DFT results

When Li₃Tc₂O₆ (C2/m) is calculated with r²SCAN, the formation energy per atom is -1.89 eV atom⁻¹.

We ran r²SCAN+rVV10 on P-6m2 MoC(11-20) on R-3 La4Ti3O12(0001) (remark: this method failed a lab check: work of separation) and found that its work of separation W_sep is 2.16 J/m2.